Computed values

## Mg3RuPd2Sn3 (No. 189)
r²SCAN results
shear modulus G: 35.9 GPa
Young's modulus: 96.0 GPa
Poisson ratio: 0.34
ρ: 7.39 g/cm^3
hydrostatic bulk modulus: 94.5 GPa
A^U: 0.25

## Mg4NiRh3 (No. 166)
r²SCAN results
shear modulus G: 61.9 GPa
Young's modulus: 159 GPa
Poisson ratio: 0.28
ρ: 6.66 g/cm^3
hydrostatic bulk modulus: 121 GPa
A^U: 0.47

## TiNi austenite
r²SCAN results
shear modulus G: 34.5 GPa
Young's modulus: 97.2 GPa
Poisson ratio: 0.41
ρ: 6.63 g/cm^3
hydrostatic bulk modulus: 175 GPa
A^U: 0.77
observed: Young's modulus = 83 GPa (austenite, approximate value), Poisson's ratio = 0.33 (austenite, typical value for wire), density = 6.45 g/cm³ (high-temperature phase, Nitinol, near-equiatomic), bulk modulus = 140 GPa (B2); TiNi (phase not stated): shear modulus = 27 GPa (parent (austenite) phase)

## AuSb2 (No. 205)
r2SCAN+rVV10 results
shear modulus G: 31 GPa
Young's modulus: 83 GPa